Calculated properties

We ran MACE-MPA-0 (machine-learned potential) on ScCu4In3O8 [C2/m] and found that its cell volume (Z = 2) is 450.2 Å³.
We ran r²SCAN on hexagonal BaGa3 [P6_3/mmc, no. 194] and found that its unit cell volume is 208.6 Å³ and its number of atoms in the cell is 8.
We ran r²SCAN on orthorhombic HfNiSb [Pnma, no. 62] and found that its unit cell volume (12 atoms) is 208.8 Å³.
When orthorhombic SrCaPb2O6 [Imm2, no. 44] is calculated with SevenNet-l3i5 (machine-learned potential), the cell volume V is 300.8 Å³ and the number of formula units Z is 2.
We ran r²SCAN on tetragonal Sr4MnRe3Si4 [I-42m, no. 121] (remark: not the ground state) and found that its unit-cell volume (Z = 2) is 594.7 Å³ and its volume per atom is 24.78 Å³.
When orthorhombic ordered Al0.75Ga0.25P0.25As0.25Sb0.5 [Amm2, no. 38] is calculated with r²SCAN, the unit cell volume (16 atoms) is 404.5 Å³.
We ran r²SCAN on L21 LuAu2In and found that its unit cell volume (16 atoms) is 323.2 Å³ and its volume per atom is 20.20 Å³.
When orthorhombic Ge3C2 [Imm2, no. 44] is calculated with PET-OMat-S (machine-learned potential), the conventional cell volume is 279.3 Å³, the number of atoms in the cell is 20 and the volume per atom is 13.97 Å³.
When tetragonal BeIn2Te4 [I-4, no. 82] is calculated with r2SCAN+rVV10, the cell volume is 442.5 Å³, the number of formula units Z is 2 and the volume per atom is 31.61 Å³.
We ran r2SCAN+rVV10 on tetragonal W3MoCr2 [P4/mmm, no. 123] and found that its cell volume is 85.72 Å³ and its number of formula units Z is 1.
We ran MACE-MPA-0+D3(BJ) (machine-learned potential) on BaSrZr2O6 [P4/mmm] and found that its conventional cell volume is 148.5 Å³ and its number of formula units Z is 1.
We ran r²SCAN on tetragonal InSb (indium antimonide) [P4_2/mnm, no. 136] and found that its unit cell volume (Z = 4) is 297.7 Å³.
When trigonal Zn2TeS [P3m1, no. 156] is calculated with r2SCAN+rVV10, the unit cell volume is 94.48 Å³, the number of formula units Z is 1 and the volume per atom is 23.62 Å³.
We ran GGA-PBEsol on monoclinic TiVO4 [P2_1/c, no. 14] and found that its conventional cell volume (12 atoms) is 120.1 Å³ and its volume per atom is 10.01 Å³.
When monoclinic Ba2GeAs2 [P2_1/c, no. 14] is calculated with PET-OMAD-S (machine-learned potential), the volume of the unit cell is 612.6 Å³ and the number of atoms in the cell is 20.
When Tl2O3 [R-3c] is calculated with r²SCAN, the volume of the unit cell (hexagonal axes) is 431.7 Å³ and the number of atoms in the cell is 30.
We ran GGA-PBEsol on monoclinic GaAlNP [Cm, no. 8] and found that its unit cell volume (16 atoms) is 239.4 Å³.
We ran r²SCAN on orthorhombic Ba2IrGa [Pmmn, no. 59] and found that its unit-cell volume (8 atoms) is 256.5 Å³.
We ran r²SCAN on YAuO3 [Pbcm] and found that its unit cell volume (20 atoms) is 267.4 Å³.
When rhombohedral RhCo [R-3m, no. 166] is calculated with MACE-MPA-0 (machine-learned potential), the unit cell volume (hexagonal axes) is 154.6 Å³, the number of formula units Z is 6 and the volume per atom is 12.89 Å³.
We ran GGA-PBEsol on tetragonal ZnIn2SnSb4 [I-42m, no. 121] and found that its volume of the conventional unit cell (Z = 2) is 524.9 Å³ and its volume per atom is 32.81 Å³.
When orthorhombic AgInSeS [I2_12_12_1, no. 24] is calculated with r2SCAN+rVV10, the unit cell volume is 413.0 Å³ and the number of atoms in the cell is 16.
When trigonal BaCa2As2 [P-3m1, no. 164] is calculated with LDA, the unit-cell volume is 153.9 Å³ and the number of formula units Z is 1.
We ran GGA-PBEsol on rhombohedral GdKO2 [R-3m, no. 166] and found that its volume of the conventional unit cell (hexagonal axes, Z = 3) is 230.1 Å³.
When monoclinic MnWSe4 [P2/c, no. 13] is calculated with PET-OMat-S (machine-learned potential), the volume of the conventional unit cell (12 atoms) is 232.1 Å³.
We ran r2SCAN+SOC on hexagonal ZrCu3 [P6_3/mmc, no. 194] and found that its cell volume V (8 atoms) is 115.8 Å³.
We ran GGA-PBEsol on orthorhombic Sr2AuGe [Amm2, no. 38] and found that its cell volume is 229.9 Å³ and its number of formula units Z is 2.
When Na2Mg2SiSe [Pmm2] is calculated with SevenNet-l3i5 (machine-learned potential), the volume of the unit cell is 162.3 Å³, the number of formula units Z is 1 and the volume per atom is 27.05 Å³.
When triclinic Mg4S9 [P1, no. 1] is calculated with r²SCAN, the cell volume is 270.8 Å³, the number of atoms in the cell is 13 and the volume per atom is 20.83 Å³.
We ran GGA-PBE on orthorhombic GeSi2O6 [C222, no. 21] and found that its cell volume V (18 atoms) is 268.1 Å³.
We ran PET-MAD-S 1.6 (machine-learned potential) on tetragonal MgPt4PdSb [P4/mmm, no. 123] and found that its volume of the unit cell (Z = 1) is 118.8 Å³ and its volume per atom is 16.97 Å³.
We ran r2SCAN+rVV10 on trigonal YSn2TaN4 [P-3m1, no. 164] and found that its volume of the unit cell (16 atoms) is 242.7 Å³.